crystal  symmetry  system  theory  volume [Å3/atom]
ZnMoS<sub>4</sub>  P2/c, No. 13  -  PET-MAD-S 1.6 (machine-learned potential)  21
Zr3SiC2  P63/mmc  -  r²SCAN  15
hafnium(IV) selenide  R-3m, No. 166  -  r2SCAN+D3(BJ)  26
ordered Mg<sub>0.5</sub>Hg<sub>0.5</sub>O  P6<sub>3</sub>/mmc, No. 194  -  r²SCAN  13
C<sub>16</sub>H<sub>19</sub>NO<sub>2</sub>S  P-1, No. 2  -  r2SCAN+rVV10  9
ordered Hf<sub>0.5</sub>Zr<sub>0.5</sub>O<sub>2</sub>  I-4m2, No. 119  under 5 GPa  PBEsol  14
Ti<sub>2</sub>TaS<sub>6</sub>  P-31m, No. 162  -  r²SCAN  20
Ba2HfO4  I4/mmm  -  LDA  16